According to r2SCAN+rVV10, the (010) surface of CsDyCdTe3 [Cmcm] (ending in half a plane of Cs over 2 Te) (remark: 4f levels left out) has a theoretical gap at face of 1.82 eV.

At the r2SCAN with HSE06's shift level, melt-quenched amorphous P13As7Se80 (remark: a learned potential made the glass; this method failed a lab check: Tauc gap, between like materials) shows a theoretical Tauc gap of 1.57 eV.